Simulation summary

## ZnCN2 (R-3m)
the Bethe-Salpeter equation (on r2SCAN's bands) results
total oscillator strength per unit volume of the lowest-energy bright exciton: 1.76 per nm³
f_osc (first bright exciton, optimal polarization): 2.6 per nm³
E(S1) − E(T1): 33.9 meV